Simulation summary

1. K3Cu3P2 (R-3m): r2SCAN+rVV10 heat of formation -0.40 eV atom⁻¹
2. Mg4TlSbAs2 (P4/mmm): DFT (r2SCAN) heat of formation -0.49 eV atom⁻¹
3. Hf2CN (R-3m): DFT-PBE (remark: doubtful: it includes the strain energy of another functional's geometry) heat of formation -1.42 eV atom⁻¹
4. CaOs3B2 (P6/mmm): DFT (r2SCAN) heat of formation -0.14 eV atom⁻¹
5. iron monoxide (P42/mmc): r2SCAN+rVV10 heat of formation -1.28 eV atom⁻¹ [measured: FeO (NaCl type, Fm-3m): formation enthalpy = -266 kJ/mol]
6. yttrium indate (R-3): hybrid DFT (HSE06) heat of formation -2.62 eV atom⁻¹
7. CsIr2In6Ga3 (P6/mmm): DFT (r2SCAN) heat of formation -0.39 eV atom⁻¹
8. Sc3Pb (Pm-3m): DFT-PBE heat of formation -0.28 eV atom⁻¹
9. ZrPO3N (Ima2): r2SCAN+rVV10 heat of formation -2.65 eV atom⁻¹
10. La2CdZrO6 (P21/c): DFT (r2SCAN) heat of formation -3.25 eV atom⁻¹
11. NaCdCl3 (R-3): r2SCAN+rVV10 heat of formation -1.71 eV atom⁻¹
12. SrAlSi (P-6m2): DFT (r2SCAN) heat of formation -0.47 eV atom⁻¹
13. Ca2C (C2/m): DFT (r2SCAN) heat of formation -0.06 eV atom⁻¹
14. La9Ni2Sb3As6 (R-3m), spin-restricted: DFT (r2SCAN) heat of formation -1.54 eV atom⁻¹
15. Tl2Zn3S4 (Ibam): DFT (r2SCAN) heat of formation -0.73 eV atom⁻¹
16. Na4AlGe (P4/nmm): DFT (r2SCAN) heat of formation -0.11 eV atom⁻¹
17. CsMn2V2O7Cl (Pma2): r2SCAN+U heat of formation -2.31 eV atom⁻¹
18. Hg2Cr2OF6 (I41/amd): PBE+U heat of formation -2.21 eV atom⁻¹
19. MoSnSi (P3212): DFT (r2SCAN) heat of formation 0.07 eV atom⁻¹
20. Zr2BSb (P63/mmc): r2SCAN+rVV10 heat of formation -0.78 eV atom⁻¹
21. silver hexafluorotantalate (R-3): r2SCAN+U heat of formation -2.98 eV atom⁻¹
22. HfSnC2 (P-4m2): DFT (r2SCAN) heat of formation 0.15 eV atom⁻¹
23. Ru2Ir2B (P63/mmc): DFT (r2SCAN) heat of formation -0.12 eV atom⁻¹
24. Ta3C2N (P-3m1): DFT (r2SCAN) heat of formation -0.80 eV atom⁻¹